Simulation summary

compound & symmetry & theory & lowest optical phonon frequency at Γ (imaginary shown as negative) [1/cm] \\
\hline
Ni6In2N & Fm-3m & PET-OMAD-S (machine-learned potential) & 89.20 \\